Calculated properties

According to WC, the GaAu2Te3(010) surface [Cc, No. 9] (13.1 Å thick film) has a DOS within ~0.2 eV of E_F of 0.526 states/eV per atom.